MgRbSb (P4/nmm, tetragonal) was studied in HSE, where its unit cell volume (6 atoms) equals 205.0 Å³. BCo14Th2 (P4_2/mnm, tetragonal) was studied in r²SCAN, where its volume of the conventional unit cell (Z = 4) equals 868.4 Å³. LiV2O4 (Fd-3m) was studied in GGA-PBEsol, where its unit cell volume (56 atoms) equals 540.9 Å³. Ni5Zr (Cmmm, orthorhombic) was studied in GGA-PBEsol, where its volume of the conventional unit cell equals 142.6 Å³ and its number of formula units Z equals 2.